First-principles data

According to r2SCAN+rVV10, Hg5O2F5 (C2/m) has a shear modulus μ of 14 GPa and a modulus of elasticity in tension of 41 GPa.
At the r2SCAN+U level, MnCr₃P₆O₂₄ (P1, #1) shows a shear modulus μ of 48.8 GPa, a modulus of elasticity in tension of 118 GPa, a Poisson's ratio ν of 0.20, a ρ_calc of 3.15 g/cc, a modulus of hydrostatic compression of 65.9 GPa and a universal anisotropy index A^U of 0.46.
According to DFT-r2SCAN, L21 AlTiPd₂ has a shear modulus μ of 32 GPa and a modulus of elasticity in tension of 91 GPa.
At the DFT-r2SCAN level, Cu2AlS3 (Cc) shows a shear modulus μ of 30.1 GPa, a modulus of elasticity in tension of 80.9 GPa, a Poisson's ratio ν of 0.34, a ρ_calc of 3.83 g/cc, a modulus of hydrostatic compression of 86.5 GPa and a universal anisotropy index A^U of 1.1.
According to DFT-r2SCAN, Sc2MgPt3 (P4/mmm) has a shear modulus μ of 39.1 GPa, a modulus of elasticity in tension of 107 GPa, a Poisson's ratio ν of 0.37, a ρ_calc of 11.4 g/cc, a modulus of hydrostatic compression of 140 GPa and a universal anisotropy index A^U of 1.8.
At the DFT-r2SCAN level, CsCl-type ZnSm shows a shear modulus μ of 28.0 GPa, a modulus of elasticity in tension of 72.2 GPa, a ρ_calc of 7.56 g/cc and a modulus of hydrostatic compression of 56.6 GPa.
According to r2SCAN+rVV10, PaKCs₂Se₄ (P2/m, #10) has a shear modulus μ of 15.3 GPa, a modulus of elasticity in tension of 38.7 GPa, a Poisson's ratio ν of 0.26, a ρ_calc of 4.98 g/cc, a modulus of hydrostatic compression of 26.9 GPa and a universal anisotropy index A^U of 0.65.
At the DFT-r2SCAN level, Zr2RhAu3 (P4mm) shows a shear modulus μ of 35.5 GPa, a modulus of elasticity in tension of 99.6 GPa, a Poisson's ratio ν of 0.40, a ρ_calc of 13.4 g/cc, a modulus of hydrostatic compression of 168 GPa and a universal anisotropy index A^U of 24.
Experimentally, Ni4B3 (C2/c) has a density of 7.43 g/cm³ (monoclinic, theoretical density). According to DFT-r2SCAN, Ni4B3 (C2/c) has a shear modulus μ of 101 GPa, a modulus of elasticity in tension of 266 GPa, a Poisson's ratio ν of 0.31, a ρ_calc of 7.60 g/cc, a modulus of hydrostatic compression of 227 GPa and a universal anisotropy index A^U of 0.63.
According to DFT-r2SCAN, Sc₄SnCBi (Cmcm, #63) has a shear modulus μ of 47.5 GPa, a modulus of elasticity in tension of 119 GPa, a Poisson's ratio ν of 0.25, a ρ_calc of 5.73 g/cc, a modulus of hydrostatic compression of 80.4 GPa and a universal anisotropy index A^U of 1.1.
At the DFT-r2SCAN level, ordered Sr₀.₅Ca₀.₅Au₂ (Immm, #71) shows a shear modulus μ of 19.2 GPa, a modulus of elasticity in tension of 52.3 GPa, a Poisson's ratio ν of 0.36, a ρ_calc of 10.5 g/cc, a modulus of hydrostatic compression of 54.7 GPa and a universal anisotropy index A^U of 1.1.
At the DFT-r2SCAN level, Sc8ThN9 (P-31m) shows a shear modulus μ of 140 GPa and a modulus of elasticity in tension of 341 GPa.
At the DFT-r2SCAN level, ZnPdTm (P6̄2m, #189) shows a shear modulus μ of 26 GPa and a modulus of elasticity in tension of 73 GPa.
At the DFT-r2SCAN level, Tb2InGe2 (P4/mbm) shows a shear modulus μ of 37.3 GPa, a modulus of elasticity in tension of 96.0 GPa, a Poisson's ratio ν of 0.29, a ρ_calc of 8.42 g/cc, a modulus of hydrostatic compression of 73.7 GPa and a universal anisotropy index A^U of 0.69.
At the DFT-r2SCAN level, Mg2Ir3Sb (P-3m1) shows a shear modulus μ of 70.4 GPa, a modulus of elasticity in tension of 187 GPa, a Poisson's ratio ν of 0.33, a ρ_calc of 13.5 g/cc, a modulus of hydrostatic compression of 184 GPa and a universal anisotropy index A^U of 1.7.
According to r2SCAN+U, Ca2V2O7 (P-1) has a shear modulus μ of 25.4 GPa and a modulus of elasticity in tension of 64.8 GPa.